Calculated properties

crystal, symmetry, case, observed, functional, remark, result
N₅H₁₆RhO₃Cl₆, "R32, rhombohedral", -, -, r2SCAN+rVV10, -, mean Bader basin volume V_Bader of Rh 13.2 Å^3; mean Bader basin volume V_Bader of O 15.6 Å^3; mean Bader basin volume V_Bader of N 12.6 Å^3; mean Bader basin volume V_Bader of H 2.7 Å^3; mean Bader basin volume V_Bader of Cl 27.3 Å^3
hafnium platinum sulfide HfPt₂S₆, "R-3, rhombohedral", "2D sheet, 3 layers", -, HSE06+D3, -, energy of cleavage 0.3 J m-2
W-Ni-Pt compound WNi₃Pt₄, "I4/mmm, tetragonal", -, -, DFT (r2SCAN), -, EFG tensor eigenvalue V_zz for W -8.39 ×10²¹ V/m²; EFG asymmetry parameter η at the W site 0.00
sodium copper cobalt fluoride NaCu₂CoF₆, "P1, triclinic", -, -, r2SCAN+U, -, theoretical E_gap 0.0 eV
copper iron indium selenide Cu₂FeInSe₄, "I-42m, tetragonal", -, -, DFT (r2SCAN), -, mean vibrational frequency 146 1/cm; equivalent Debye temperature for the first phonon frequency moment 279 K; max. phononic bandgap width 25 1/cm; ZPE 27.1 meV/atom; c_V(298 K) 0.310 kJ/(kg K)
C4H16B2N2, P-1, -, -, r2SCAN+rVV10, -, EFG tensor eigenvalue V_zz for B -1.72 ×10²¹ V/m²; EFG asymmetry parameter η at the B site 0.55; absolute value of eQV_zz/h at the boron nucleus 1.69 MHz; highest B NQR frequency 0.885 MHz; EFG tensor eigenvalue V_zz for N -6.01 ×10²¹ V/m²; EFG asymmetry parameter η at the N site 0.62
K-Hg compound KHg, "P-1, triclinic", -, -, DFT (r2SCAN), -, unscreened Drude plasma frequency ħω_p 2.57 eV; smallest eigenvalue of the unscreened plasma frequency tensor 2.03 eV; first (lowest) plasmon energy 2.46 eV; photon-energy span of the clear window above the plasmon 0.25 eV; plasmonic quality factor −ε_1/ε_2 at 633 nm 1.5; absorptance averaged over the solar spectrum in the opaque limit 45 %
Ge₂WF₈, "P-1, triclinic", -, -, r2SCAN+U+rVV10, -, mean vibrational wavenumber of the Ge sublattice 152 1/cm; mean vibrational wavenumber of the W sublattice 166 1/cm; mean vibrational wavenumber of the F sublattice 289 1/cm
Mg-Ga-Sn compound Mg₃GaSn₂, "Cmmm, orthorhombic", -, -, DFT (r2SCAN), -, EFG tensor eigenvalue V_zz for Ga 4.05 ×10²¹ V/m²; EFG asymmetry parameter η at the Ga site 0.63; absolute value of eQV_zz/h at the gallium nucleus 16.7 MHz; highest Ga NQR frequency 8.91 MHz; EFG tensor eigenvalue V_zz for Sn 11.4 ×10²¹ V/m²; EFG asymmetry parameter η at the Sn site 0.10
15R-ZnS, "R3m, rhombohedral", -, -, DFT (r2SCAN), -, heat capacity per unit mass at 300 K 0.465 kJ/(kg K)
Fe₂AsTe, "P6₃/mmc, hexagonal", -, -, DFT (r2SCAN), doubtful: it relaxed to a cell whose proportions differ from the given one's by over 8%, "near-Fermi-level density of states (DOS, window half-width ≈ 0.2 eV) 1.042 states/eV per atom; spin polarization near the Fermi level -60.54 %; highest spin moment of any atom 3.141 Bohr magnetons"
Pt-Al compound PtAl₅, "P-3m1, trigonal", on the lattice of NiAl5, -, rSCAN, -, "near-Fermi-level density of states (DOS, window half-width ≈ 0.2 eV) 0.324 states/eV per atom"
Ta-W-Ru-In compound TaWRu₄In₂, "R-3m, rhombohedral", 2 + 2 superlattice, -, DFT (r2SCAN), -, theoretical E_gap 0.0 eV
AlFr₃Ge₂O₇, "C2/c, monoclinic", -, -, DFT (r2SCAN), -, EFG tensor eigenvalue V_zz for Al 0.23 ×10²¹ V/m²; EFG asymmetry parameter η at the Al site 0.03; absolute value of eQV_zz/h at the aluminum nucleus 0.824 MHz; highest Al NQR frequency 0.247 MHz; EFG tensor eigenvalue V_zz for Ge -8.89 ×10²¹ V/m²; EFG asymmetry parameter η at the Ge site 0.56
nickel indium antimonide Ni₄InSb, "Cmcm, orthorhombic", -, -, DFT (r2SCAN), -, magnetic moment 0.0 μB per atom
"Si:H glass (65 at.% Si and 35 at.% H, ρ = 1.802 g/cm³)", -, -, -, r2SCAN+rVV10, a learned potential made the glass, E 55.728 GPa; average CN 3.984; mean nearest-neighbour bond distance 2.358 Å; formation energy per atom 0.193 eV/atom; scalar pressure -0.529 GPa
La-Ag-Zn compound La₂Ag₃Zn, "Pmm2, orthorhombic", -, -, DFT (r2SCAN), -, bandwidth of hyperbolic dispersion 0.00 eV; average interband ε₂ between 800 and 2500 nm 45
Cu3Au-type Pt₃Ti, -, -, -, DFT (LDA), -, "near-Fermi-level density of states (DOS, window half-width ≈ 0.4 eV) 0.747 states/eV per atom"
hcp Mg, P63/mmc, -, mean surface energy 0.79 J/m², r2SCAN+rVV10, -, average surface energy of the equilibrium crystal shape 0.779 J m-2; Wulff area fraction of the main facet family 48 %; particle flatness (Wulff model) 1.06; elongation of the equilibrium morphology 1; Wadell sphericity of the Wulff polyhedron 0.94; formation energy of a 5 nm nanoparticle 0.138 eV/atom
cesium gold fluoride CsAuF₅, "C2/m, monoclinic", -, -, DFT (r2SCAN), -, mean atomic volume 18 Å^3/atom
C₆H₁₂N₄O₆, "P2₁/c, monoclinic", -, -, r2SCAN+rVV10 shifted to the HSE06 gap, -, long-wavelength refractive index 1.61; high-frequency dielectric constant ε_∞ 2.59; 589 nm refractive index 1.64; birefringence in the long-wavelength limit 0.180; birefringence value (Δn) at λ = 589 nm 0.190; Abbe no. 30
tantalum niobium selenide TaNbSe₃, "P2₁/m, monoclinic", -, -, DFT (r2SCAN), -, color coordinate L* 68; a* value -1; b* 0.00; C* (CIELAB color) 1
calcium vanadium oxide CaVO₃, "P-1, triclinic", -, "CaVO3 (perovskite type, Pnma): density 4.291 g/cm³ (X-ray cell volume)", r2SCAN+U, -, modulus of rigidity 58.3 GPa; E 153 GPa; Poisson coefficient 0.31; volumetric mass density 3.88 g/cm3; incompressibility K 134 GPa; universal anisotropy index A^U 0.86
Sr-Ag-Al compound Sr₂AgAl₃, "Cm, monoclinic", -, -, DFT (r2SCAN), -, elastic modulus c46 9.4 GPa
ScZrN, P3m1, -, -, DFT (PBEsol), without LO-TO splitting, ω_max(Γ) 509 1/cm
silver ruthenium oxide Ag₄Ru₆O₁₉, "I23, cubic", -, -, DFT (r2SCAN), -, electronic density of states at the Fermi level N(E_F) 0.44 per eV per atom
TaPd2, Immm, -, -, DFT (r2SCAN), -, wavelength at the reflectance minimum 460 nm; reflectivity at the bottom of the spectral dip 49 %
holmium tungsten oxide Ho₆WO₁₂, "R-3, rhombohedral", -, -, DFT (r2SCAN), -, EFG tensor eigenvalue V_zz for W 16.3 ×10²¹ V/m²; EFG asymmetry parameter η at the W site 0.00
Ag(111) in contact with β-silicon nitride-structured Si₃N₄(10−10), -, -, -, r2SCAN+rVV10 with HSE06 band edges, -, n-type Schottky barrier 3.97 eV
ScHf5N3, C2/m, -, -, DFT (r2SCAN), -, (ρλ)_max (worst transport axis) 31.4 ×10⁻¹⁶ Ω m²
cerium iron titanium oxide CeFe₂TiO₆, "P2₁/c, monoclinic", -, -, r2SCAN+U, -, EFG tensor eigenvalue V_zz for Fe 13.4 ×10²¹ V/m²; EFG asymmetry parameter η at the Fe site 0.19; EFG tensor eigenvalue V_zz for Ti 2.85 ×10²¹ V/m²; EFG asymmetry parameter η at the Ti site 0.87; absolute value of eQV_zz/h at the titanium nucleus 17.0 MHz; highest Ti NQR frequency 3.35 MHz
lithium copper indium selenide LiCuIn₂Se₄, "I-4, tetragonal", -, -, the RPA on the bulk modulus (on r2SCAN's orbitals), -, bulk modulus K calculated within the RPA 50.6 GPa